Compound  Symmetry  System  Theory  Remark  Result
Mg$_3$Te$_2$Se  Cc, monoclinic  Eu substituting for Mg (EuMg), at (0, 0.07, 0) on Wyckoff site 4a, growth optimized to form this defect  r2SCAN+rVV10 with HSE06 band edges  -  formation energy E$_f$ of the defect with charge +1 for a Fermi level at the top of the valence band 0.52 eV; formation energy E$_f$ of the defect with charge 0 for a Fermi level at the top of the valence band 1.15 eV; formation energy E$_f$ of the defect with charge -1 for a Fermi level at the top of the valence band 4.76 eV
tantalum trisulfide  P2$_1$/m, monoclinic  -  r2SCAN+rVV10  doubtful  mean density of states in a window of roughly ±0.4 eV centred on E$_F$ 0.225 states/eV per atom
cubic Si(111)/monoclinic Nb$_2$O$_5$(111) heterojunction  -  -  r2SCAN+rVV10 with HSE06 band edges  -  valence-band edge of Si above that of Nb$_2$O$_5$ 3.15 eV
InGaPSb  Cm  (010) surface, 6.3 Å film  PET-MAD-S 1.6+D3(BJ) (machine-learned potential)  -  surface formation energy 0.70 J/m2